Crystal	Symmetry	Functional	n-type pinning energy below the conduction band minimum [eV]
BaZr(BO3)2	R-3	r²SCAN with HSE06 band edges	1.01